{"compound": "2H-MoSe2", "system": "Y substitutional on Mo (Y_Mo), substitution level 1/8", "method": "optB88-vdW", "remark": "doubtful: the moment doesn't fit the electron count, so bands are partly filled on this k-mesh", "net spin moment of the cell [μB]": 2.063, "largest spin moment on one atom [μB]": 0.422}
{"compound": "Cd2Zn2Se3Te", "space_group": "Pm", "system": "neutral Te-on-Cd antisite (site 3 of 4), 32-atom cell", "method": "HSE06", "remark": "doubtful", "net spin moment of the cell [μB]": 0.500, "largest spin moment on one atom [μB]": 0.164}
{"compound": "Al2 Ru1", "space_group": "I4/mmm", "system": "Nb substitutional on Al (Nb_Al), substitution level 1/18", "method": "HSE06", "remark": "doubtful", "net spin moment of the cell [μB]": 0.250, "largest spin moment on one atom [μB]": 0.092}
{"compound": "ZnIn2MnO6", "space_group": "R3", "system": "Pb substituting for In (site 1 of 2), 1 in 8", "method": "AK13", "net spin moment of the cell [μB]": 11, "largest spin moment on one atom [μB]": 2.988}
{"compound": "Ag1 Co4 Ta1", "space_group": "F-43m", "system": "Cu substitutional on Ag (Cu_Ag), substitution level 1/4", "method": "r2SCAN", "remark": "doubtful", "net spin moment of the cell [μB]": 21.37}
{"compound": "Mn1 Te4 Ti1", "space_group": "P-3m1", "system": "Nb substitutional on Ti (Nb_Ti), substitution level 1/4", "method": "r2SCAN+rVV10", "remark": "doubtful", "net spin moment of the cell [μB]": 12.41}
{"compound": "Al2 As1 B1 P2", "space_group": "I-4m2", "system": "Ge substitutional on B (Ge_B), substitution level 1/5", "method": "PBEsol", "remark": "doubtful", "net spin moment of the cell [μB]": 0.235, "largest spin moment on one atom [μB]": 0.028}
{"compound": "NiTe2V2O10", "space_group": "P-1", "system": "neutral O vacancy (next to 1 Ni and 2 Te), 30-atom cell", "method": "MS1", "net spin moment of the cell [μB]": 4, "largest spin moment on one atom [μB]": 1.633}